Calculated properties

Crystal & Space group & Case & Method & Result \\
\hline
EuB2O3F2 & P31m & - & HSE06+D3 & magnetic moment 0.88 μ_B/atom \\
MnB$_{2}$O$_{4}$ & Ama2, #40 & double counting: following, kelvin: 600 & PBEsol+DMFT at 600 K, paramagnetic & paramagnetic DFT+DMFT gap 6.0 eV; largest persistent on-site moment along one axis in the paramagnetic DMFT solution 4.9 μB; largest DMFT instantaneous on-site magnetic moment (z component) 4.89 μB \\